First-principles data

When the (2 0 1) C1 Hf4 S1 surface (space group Pnma, no. 62) is calculated with r2SCAN meta-GGA, the E_surf is 1.67 J/m2.

We ran r2SCAN meta-GGA on the (10-1) surface of RaNiSi (space group C2/m) (no spin) and found that its E_surf is 0.71 J/m2.